First-principles data

Task: estimate the r²SCAN+rVV10 result for orthorhombic AlYbCsTe₃ [Cmcm].
Answer: Yb 5d partial density of states at the Fermi level per eV per Yb atom 0.009, Yb 4f partial density of states at the Fermi level per eV per Yb atom 2.48, Al 3p partial density of states at the Fermi level per eV per Al atom 0.009, Te 5s partial density of states at the Fermi level per eV per Te atom 0.001 and Te 5p partial density of states at the Fermi level per eV per Te atom 0.012

Task: estimate the r²SCAN result for tetragonal NiCoScP₂ [I-4m2].
Answer: magnitude of CQ(Co) 44.0 MHz, highest pure quadrupole resonance frequency of cobalt 9.42 MHz, electric field gradient Vzz at Ni -1.23 ×10²¹ V/m², electric field gradient asymmetry η at the nickel nucleus 0.00, magnitude of CQ(Ni) 4.83 MHz and highest pure quadrupole resonance frequency of nickel 2.41 MHz

Q: What does HSE give for orthorhombic HfInAgS₃ [Cmcm]?
A: The calculated minimum vertical band gap is 1.339 eV.

Task: estimate the r²SCAN+U result for orthorhombic VBaO₃ [C222₁].
Answer: magnetization 0.18 T

Q: What does r²SCAN+U+rVV10 give for orthorhombic MnSr₃Br₈ [C222]?
A: The calculated bandgap energy is 4.27 eV.

Task: estimate the GGA-PBEsol result for tetragonal Tl₂SBr₂Cl₄ [I4/mmm].
Answer: bulk modulus B0 20 GPa

Q: What does r²SCAN+rVV10 give for amorphous Ta71Y29 oxide (remark: a learned potential made the glass)?
A: The harmonic vibrational heat capacity per unit mass at 500 K is 0.374 J/(g K) and the harmonic vibrational heat capacity per unit mass at 600 K is 0.387 J/(g K).

Task: estimate the GGA-PBEsol result for In2Al3As3Sb2 [Imm2].
Answer: lowest zone-centre optic mode frequency (negative when imaginary) 34.24 1/cm

Task: estimate the r²SCAN result for tetragonal InLa₂F₂ [I4/mmm].
Answer: unscreened Drude ħω_p 2.82 eV, unscreened plasma energy (minimum over polarisation directions) 1.14 eV, lowest-energy plasmon 7.42 eV, solar absorptance of an opaque sample 61 %, luminous transmittance T_lum for a 10 nm thin film 42 % and width of the hyperbolic frequency range 0.33 eV

Task: estimate the r²SCAN+rVV10 result for a-Al₀.₇₂Si₀.₂₈O₀.₈₂N₀.₅₄₇ (remark: a learned potential made the glass).
Answer: mass density ρm 3.063 g/cm³, Young modulus 189.652 GPa, average cation coordination 4.261, average distance between bonded atoms 1.807 angstrom and formation energy relative to the pure elements -2.326 eV atom⁻¹

Measurements on ZrTiO4 (Pbcn) find a refractive index of 2.2 (film, at 500 nm).
Q: What does GGA-PBEsol give for ZrTiO4 [I41md]?
A: The mean high-frequency relative permittivity is 6.403, the directionally averaged long-wavelength refractive index is 2.530 and the ne − no is 0.174.

Task: estimate the r²SCAN result for hexagonal Cr₃HfGe₂ [P6₃/mmc].
Answer: number of electrons in occupied 5d states per Hf atom 3.1, Hf 5d-band center vs. EF (occupied states) -2.83 eV, number of electrons in occupied 3d states per Cr atom 5.1, Cr 3d-band center vs. EF (occupied states) -2.50 eV, number of electrons in occupied 4s states per Ge atom 1.3 and Ge 4s-band center vs. EF (occupied states) -9.81 eV

Task: estimate the HISS result for monoclinic AlLaSeS [Pm].
Answer: lowest zone-centre optic mode frequency (negative when imaginary) 125.5 1/cm

Task: estimate the r²SCAN+rVV10 result for hexagonal UCeH₂Br₄ [P-6m2].
Answer: magnetic moment 0.00 μB per atom

Q: What does r²SCAN give for interfacial phosphorus impurity on silicon lattice sites, PdSi(001) on Si(111) (0.65 × 10¹⁴ atoms per square centimeter) (remark: a nearly equal site gives another shift; the reference site may not be converged; an idealized interface; this method failed its lab check)?
A: The ΔE_seg (bulk Si → interface) is -0.64 eV and the segregation energy from bulk PdSi is -1.04 eV.

Q: What does r²SCAN give for tetragonal Pt₄La₂Sb₃As [P-4m2]?
A: The ε2^inter(0.5 eV) is 57, the ε2^inter(0.75 eV) is 45, the ε2^inter(1 eV) is 30, the ε2^inter(1.25 eV) is 19, the ε2^inter(1.5 eV) is 15 and the ε2^inter(2 eV) is 17.